Simulation summary

Calculations on electrons in TlPt2Se3 (space group P-3m1) with r²SCAN with spin–orbit coupling (remark: The undoped crystal's own electrons and holes change the coefficient by 10 μV/K or more up to 10¹⁸ per cm³ at 600 K and up to 10¹⁹ at 900 K, and the second set's often at heavier doping and lower temperature too. Those values hang on the gap, and on giving electrons and holes the same relaxation time. r2SCAN usually makes a gap too narrow. HSE06 gives these bands a gap of 0.92 eV) yield a Seebeck coefficient at 300 K (doping 1e+18 per cm³) of -562 μV/K, a Seebeck coefficient at 300 K (doping 1e+19 per cm³) of -367 μV/K, a Seebeck coefficient at 300 K (doping 1e+20 per cm³) of -187 μV/K and a Seebeck coefficient at 300 K (doping 1e+21 per cm³) of -60 μV/K. Calculations on Hf2O3Se (space group P21) with HSE06, on the structure from r²SCAN+rVV10, of the electrons alone, at long wavelengths yield a birefringence in HSE06 of 0.077 and a refractive index in HSE06 of 2.355. With r2SCAN, we obtain for TlAg6O8(NO3) (space group Fmm2) a resistivity times mean free path along worst axis of 33.9 ×10⁻¹⁶ Ω m². With r²SCAN+rVV10, we obtain for P63/mmc GaSe(0001) with a Fd-3m Si(111) overlayer a shortest distance across of 3.31 Å. Calculations on La2PdGa3 (space group P63/mmc) with r2SCAN yield an electrons per atom (filled shells, Ga 4s) of 1.1, a band centre from the Fermi level (filled shells, Ga 4s) of -6.25 eV, an electrons per atom (filled shells, Ga 4p) of 2.0 and a band centre from the Fermi level (filled shells, Ga 4p) of -2.64 eV. With r2SCAN, we obtain for Mg4PdIn3 (space group P4/mmm) (remark: metallic, and in good metals electrons carry most of the heat) a bulk over shear modulus of 2.78, a longitudinal sound speed of 3.87 km/s, a transverse sound speed of 1.91 km/s, a mean sound speed of 2.14 km/s, a Debye temperature of 232 K and a minimum lattice thermal conductivity of 0.56 W/(m K). With HSE06, we obtain for NbWRu2Rh2 (space group Imm2) a volume of 15.0 Å³ per atom. With r2SCAN, we obtain for ZnNpF6·3H2O (space group C2/c) an electron density of states mass of 21 m_e, an effective density of conduction states at 300 K of 2.4e+21 per cm³, a distance to the next conduction band of its spin of 0.04 eV, a hole density of states mass of 27 m_e, an effective density of valence states at 300 K of 3.5e+21 per cm³ and a distance to the next valence band of its spin of 0.23 eV. Calculations on Rb2YCu3F12 (space group C2) with HSE06 yield a computed band gap of 1.71 eV. Calculations on Mg2CuZn (space group P4/mmm) with r2SCAN yield a field gradient Vzz (Mg) of 0.08 ×10²¹ V/m², a field gradient's asymmetry (Mg) of 0.00, a quadrupole coupling size (Mg) of 0.402 MHz, a highest NQR line (Mg) of 0.121 MHz, a field gradient Vzz (Cu) of 0.64 ×10²¹ V/m² and a field gradient's asymmetry (Cu) of 0.00. Calculations on the Al 2p3/2 photoelectron line of AgAlSi2O6 (space group C2/c) with HSE06 yield a binding energy from the valence band top of 72.00 eV. Calculations on La2C (space group R-3m) with r²SCAN+rVV10 yield a mean Bader charge (La) of 0.98 e and a mean Bader charge (C) of -1.96 e. With PBEsol, we obtain for CaSnSe2 (space group P4/mmm) (remark: without LO-TO splitting) a top optical phonon of 184 cm⁻¹. With r2SCAN, we obtain for Hf2TiNi2Pd2As4 (space group Pm) an electrons per atom (filled shells, Hf 5d) of 3.1, a band centre from the Fermi level (filled shells, Hf 5d) of -3.31 eV, an electrons per atom (filled shells, Ti 3d) of 2.9, a band centre from the Fermi level (filled shells, Ti 3d) of -2.31 eV, an electrons per atom (filled shells, Ni 3d) of 8.9 and a band centre from the Fermi level (filled shells, Ni 3d) of -2.22 eV. With r²SCAN+rVV10, we obtain for Hg3Cd3P2Cl6 (space group P-3m1) a mean Bader charge (Hg) of 0.40 e, a mean Bader charge (Cd) of 1.09 e, a mean Bader charge (P) of -0.28 e and a mean Bader charge (Cl) of -0.65 e. Calculations on a neutral Co-on-Hf antisite in HfMnIr2Co2Al2 (space group P-4m2) (32-atom cell) with LDA yield a density of states within about 0.4 eV of the Fermi level of 0.527 states/eV per atom, a spin polarisation near the Fermi level of 11.67 %, a net spin moment of the cell of 22.5 μB and a largest spin moment on one atom of 3.095 μB. With r2SCAN, we obtain for Sr2ZnTaO6 (space group P21/c) a site moments (Zn) of 0.14 μB. Calculations on MnTi3O8 (space group P63mc) with r²SCAN+U yield an energy above hull of 101 meV/atom and a density of 4.11 g/cm³. With r2SCAN, we obtain for the (100) surface of Cu2ZnSiSe2S2 (space group C2) (ending in half a plane of Cu over SeS) an outer atoms move out from slab middle (Cu) of -1.06 Å. With r2SCAN, we obtain for PuRh2Au (space group P4/mmm) an interband ε2 (3 eV) of 24 and an interband ε2 (5 eV) of 12. With r2SCAN, we obtain for LaFe3Al2 (space group P6/mmm) (remark: metallic, and in good metals electrons carry most of the heat) a bulk over shear modulus of 1.60, a longitudinal sound speed of 5.40 km/s, a transverse sound speed of 3.16 km/s, a mean sound speed of 3.50 km/s, a Debye temperature of 407 K and a minimum lattice thermal conductivity of 0.99 W/(m K). With r²SCAN+U, we obtain for Co2In2O7 (space group I41/amd) an electrons per atom (filled shells, Co 3d) of 6.9, a band centre from the valence band top (filled shells, Co 3d) of -3.50 eV, an electrons per atom (filled shells, In 5s) of 0.5, a band centre from the valence band top (filled shells, In 5s) of -5.38 eV, an electrons per atom (filled shells, In 5p) of 0.7 and a band centre from the valence band top (filled shells, In 5p) of -3.76 eV. Calculations on N on O's site in Ca2BiO2(AsO4) (space group Cmc21) (site 4a at 0 0.18 0.76) with r²SCAN with HSE06 band edges yield a unpaired electrons (charge +1) of 0.00, a unpaired electrons (charge 0) of 1 and a unpaired electrons (charge -1) of 0.00. Calculations on Tl2InSbBr6 (space group R3) with r²SCAN+rVV10 yield an energy above hull of 123 meV/atom, a cohesive energy of 2.67 eV/atom, a density of 5.46 g/cm³ and a formation energy with spin-orbit coupling of -0.724 eV/atom.